{"formula": "Mg4V2O9", "sg": "P-3c1", "xc": "r2SCAN+U with the gap of HSE06, with independent particles", "film extinction coefficient at 365 nm": 0.01, "film refractive index at 365 nm": 2.61}
{"formula": "trigonal bismuth oxytelluride (Bi2O2Te)", "sg": "P-3m1", "xc": "r2SCAN with the gap of HSE06, with independent particles", "film extinction coefficient at 365 nm": 2.34, "film refractive index at 365 nm": 3.44}